Calculated properties

DFT (r2SCAN) run on CeAc2UN4 (P2/m) finished: volume of the unit cell (Z = 1) = 141.5 Å³
DFT (r2SCAN) run on ErNiBC (P4/nmm) finished: unit cell volume = 93.60 Å³, number of formula units Z = 2